Simulation summary

| crystal | symmetry | theory | result |
|---|---|---|---|
| KRhO2 | No. 194 | PET-OMAD-S (machine-learned potential) | unit cell volume 98.72 Å³; number of formula units Z 2 |
| In3GaBr3 | No. 221 | DFT (PBE) | unit cell volume (7 atoms) 219.7 Å³ |
| Ge2Sn3SiN8 | No. 8 | PET-OMat-S (machine-learned potential) | unit cell volume 325.6 Å³; number of atoms in the cell 28; volume per atom 11.63 Å³ |
| Co2Mn3S4Br2 | P-4m2 | r2SCAN+rVV10 | unit cell volume (11 atoms) 242.3 Å³; volume per atom 22.03 Å³ |
| kagome LuMn6Sn6 | P6/mmm | DFT-LDA | unit cell volume 212.3 Å³; number of formula units Z 1 |
| Tl3CoCl5 | I4/mcm | r2SCAN+U | unit cell volume (36 atoms) 1023 Å³ |
| LuGaO | No. 147 | r2SCAN meta-GGA | unit cell volume 1134 Å³; number of atoms in the cell 72 |
| Ga2CS | No. 166 | PET-MAD-S 1.6 (machine-learned potential) | unit cell volume (hexagonal axes) 156.8 Å³; number of atoms in the cell 12; volume per atom 13.06 Å³ |
| MgZr2N2Cl4 | No. 164 | r2SCAN+rVV10 | unit cell volume 170.0 Å³; number of formula units Z 1; volume per atom 18.89 Å³ |
| Mo2VO6 | P42/mnm | r2SCAN meta-GGA | unit cell volume (18 atoms) 190.9 Å³ |
| Cu2WO5 | C2/m | r2SCAN+U | unit cell volume (32 atoms) 431.7 Å³ |
| RbNaPtC6N6 | No. 149 | DFT (PBEsol) | unit cell volume 297.6 Å³; number of atoms in the cell 15 |
| zincblende CoN | - | PET-OMat-S (machine-learned potential) | unit cell volume (8 atoms) 76.72 Å³; volume per atom 9.590 Å³ |
| ZrMnRhGe | F-43m | SevenNet-l3i5 (machine-learned potential) | unit cell volume (Z = 4) 239.4 Å³; volume per atom 14.96 Å³ |
| PtTeSe | No. 164 | HSE06+D3(BJ) | unit cell volume (12 atoms) 252.0 Å³; volume per atom 21.00 Å³ |
| NbW3S4Se4 | Pm | DFT-LDA | unit cell volume (Z = 1) 223.5 Å³; volume per atom 18.62 Å³ |